Simulation summary

Crystal & Space group & Method & Magnetic moment [μB per atom] \\
\hline
MoGdBa2O6 & #12 & r2SCAN+U & 0.00 \\